{"formula": "Ni3CuAl4", "sg": "P4/mmm", "xc": "DFT (r2SCAN)", "mean atoms-in-molecules (AIM) charge on Ni [e]": -1.94, "mean atoms-in-molecules (AIM) charge on Cu [e]": -1.39, "mean atoms-in-molecules (AIM) charge on Al [e]": 1.80}
{"formula": "MgNi₃P₂", "sg": "C2/m", "xc": "DFT (r2SCAN)", "mean atoms-in-molecules (AIM) charge on Mg [e]": 1.68, "mean atoms-in-molecules (AIM) charge on Ni [e]": -0.02, "mean atoms-in-molecules (AIM) charge on P [e]": -0.80}